Calculated properties

We ran r2SCAN meta-GGA on Mg₂ScLa₃ in P4/mmm and found that its mean Bader charge (La) is 0.54 e, its mean Bader charge (Sc) is -0.51 e and its mean Bader charge (Mg) is -0.55 e.
When silver aluminum oxide in I-42d is calculated with r2SCAN meta-GGA, the mean Bader charge (Ag) is 0.61 e, the mean Bader charge (Al) is 2.56 e and the mean Bader charge (O) is -1.59 e.
We ran r²SCAN+rVV10 on Cs2CeS2Cl2 in I4/mmm and found that its mean Bader charge (Cs) is 0.85 e, its mean Bader charge (Ce) is 2.01 e, its mean Bader charge (S) is -1.08 e and its mean Bader charge (Cl) is -0.77 e.
We ran r2SCAN meta-GGA on ordered ScIn₀.₈Al₀.₂ in P4/mmm and found that its mean Bader charge (Sc) is 1.25 e, its mean Bader charge (In) is -1.23 e and its mean Bader charge (Al) is -1.37 e.
We ran r2SCAN meta-GGA on PtRhCoHf in Pmmm and found that its mean Bader charge (Hf) is 1.80 e, its mean Bader charge (Co) is 0.10 e, its mean Bader charge (Rh) is -0.71 e and its mean Bader charge (Pt) is -1.19 e.
We ran r2SCAN meta-GGA on TbB₂C₂ in P4/mbm and found that its mean Bader charge (Tb) is 1.77 e, its mean Bader charge (B) is 1.73 e and its mean Bader charge (C) is -2.62 e.
When Al₂Fe₈Si in C2/m is calculated with r2SCAN meta-GGA, the mean Bader charge (Fe) is -0.30 e, the mean Bader charge (Al) is 1.37 e and the mean Bader charge (Si) is -0.36 e.
We ran r2SCAN meta-GGA on Ag8Al2Sn in C2/m and found that its mean Bader charge (Ag) is -0.29 e, its mean Bader charge (Al) is 1.04 e and its mean Bader charge (Sn) is 0.26 e.
When NaCa3RuO6 in R-3c is calculated with r2SCAN meta-GGA, the mean Bader charge (Na) is 0.85 e, the mean Bader charge (Ca) is 1.59 e, the mean Bader charge (Ru) is 2.02 e and the mean Bader charge (O) is -1.27 e.
We ran r2SCAN meta-GGA on ZrHfAs in P-62m and found that its mean Bader charge (Hf) is 0.87 e, its mean Bader charge (Zr) is 1.03 e and its mean Bader charge (As) is -1.90 e.
When TlLiNaF₅ in C2/c is calculated with r2SCAN meta-GGA, the mean Bader charge (Na) is 0.92 e, the mean Bader charge (Li) is 0.91 e, the mean Bader charge (Tl) is 1.94 e and the mean Bader charge (F) is -0.75 e.
When barium metagermanate in C2/c is calculated with r2SCAN meta-GGA, the mean Bader charge (Ba) is 1.64 e, the mean Bader charge (Ge) is 2.42 e and the mean Bader charge (O) is -1.35 e.
When Cu₃PtRh in C2/m is calculated with r2SCAN meta-GGA, the mean Bader charge (Rh) is -0.13 e, the mean Bader charge (Pt) is -0.38 e and the mean Bader charge (Cu) is 0.17 e.
We ran r2SCAN meta-GGA on NbYCa₂O₆ in P2₁/c and found that its mean Bader charge (Ca) is 1.60 e, its mean Bader charge (Y) is 2.21 e, its mean Bader charge (Nb) is 2.88 e and its mean Bader charge (O) is -1.38 e.
When RbPuF4 in Pnma is calculated with r²SCAN+U, the mean Bader charge (Rb) is 0.90 e, the mean Bader charge (Pu) is 2.35 e and the mean Bader charge (F) is -0.81 e.
We ran r2SCAN meta-GGA on CuNaK₂F₆ elpasolite and found that its mean Bader charge (K) is 0.90 e, its mean Bader charge (Na) is 0.90 e, its mean Bader charge (Cu) is 1.75 e and its mean Bader charge (F) is -0.74 e.